Calculated properties

r2SCAN+U predicts that CoInGaO4 (Imma) has an energy above the convex hull of 42 meV per atom and a density of 6.40 g cm⁻³.
r2SCAN predicts that CrSi2 (I4/mmm) has an unscreened plasma frequency of 1.10 eV, a square root of the mean-square Fermi velocity of 3.06 ×10⁵ m/s, an interconnect figure of merit ρλ of 137 ×10⁻¹⁶ Ω m², a lowest plasma frequency ω_p of 0.96 eV, a largest principal plasma frequency of 1.35 eV and a product of resistivity and electron mean free path along the most favourable axis of 134 ×10⁻¹⁶ Ω m².
PET-OMat-S (machine-learned potential) gives Hf2Zr3Ga (P4/mmm) a Hill shear modulus of 36.76 GPa, an isotropic Young's modulus in the Voigt–Reuss–Hill (VRH) scheme of 97.40 GPa, a C11 of 137.7 GPa, a C12 of 51.75 GPa, a C13 of 84.04 GPa and a C33 of 122.7 GPa.
LDA gives a sheet of Bi2Sb2Se3Te3 (P2/m) (1 layer) a cleavage energy of 0.3 J m⁻².
r2SCAN+U gives FeCrO4F (C2/c) an elastic shear modulus of 34.0 GPa, an elastic modulus of 81.0 GPa, a Poisson's ratio σ of 0.19, a density of 3.43 g cm⁻³, a bulk modulus of 29.1 GPa and an elastic anisotropy index Aᵁ of 3.4.
r2SCAN+rVV10 gives Ba2AuNpS5 (Cmc2_1) an average volume per atom of 26 Å3/atom.
r2SCAN predicts that In8BiAs7 (F-43m) has a Λ_50 at 300 K (phonon BTE, r2SCAN) of 144.3 nm and a four-phonon scattering rate of heat-carrying phonons normalized to their total rate at 300 K (Boltzmann equation, r2SCAN functional) of 14.5 %.
HSE06 gives Cd 3d5/2 core electrons in ordered Cd0.25Zn0.75Te (P-43m) a core-level binding energy referenced to the VBM of 402.20 eV.